[r2SCAN meta-GGA] Cu4AgSn in C2/m: formation energy from the elements = 0.1 eV/atom
[r2SCAN meta-GGA] triclinic Ba₂Cr₅S₁₀ in P-1, triclinic: Ba 5p PDOS per atom integrated over occupied states = 6.0, normalized first moment of the occupied Ba 5p projected density of states about EF = -12.75 eV, Cr 3d PDOS per atom integrated over occupied states = 4.7, normalized first moment of the occupied Cr 3d projected density of states about EF = -2.25 eV, S 3p PDOS per atom integrated over occupied states = 4.8, normalized first moment of the occupied S 3p projected density of states about EF = -2.80 eV
[Boltzmann equation in r2SCAN+U] monoclinic Ca₂Mn₃O₈ in C2/m, monoclinic: coherence fraction κC/κL at 300 K (r2SCAN+U, BTE) = 1.76 %, mean relative phonon linewidth at 300 K (r2SCAN+U) = 0.8 %
[r2SCAN meta-GGA] La4CoInSb in Cmcm: C44 = 17.2 GPa, C55 = 32.5 GPa, C66 = 21.0 GPa
[HSE06+SOC] orthorhombic O₄SeSiY₂ in Pbcm, orthorhombic, p-type conduction: highest power factor normalised by the relaxation time at 300 K = 30 ×10¹⁰ W/(m K² s), highest power factor normalised by the relaxation time at 600 K = 49 ×10¹⁰ W/(m K² s), highest power factor normalised by the relaxation time at 900 K = 61 ×10¹⁰ W/(m K² s)
[r2SCAN meta-GGA] trigonal BaGeIrO₆ in P312, trigonal: E(VB) − E(VB−1) in the spin channel of the valence-band maximum = 0.07 eV
[HSE06 hybrid DFT] β-Ga2O3 in C2/m, Ca on Ga's site next to interstitial Li: net spin moment at charge +1 = 1 μB, net spin moment at charge 0 = 0 μB
[r2SCAN with HSE06 band edges] X1-La₂O₅Si, Dy_La, 4e site (0.01, 0.12, 0.23) (remark: further charges may be stable): unpaired electron count excluding 4f shells at charge +2 = 0.00, unpaired electron count excluding 4f shells at charge +1 = 1, unpaired electron count excluding 4f shells at charge 0 = 0.00, unpaired electron count excluding 4f shells at charge -1 = 1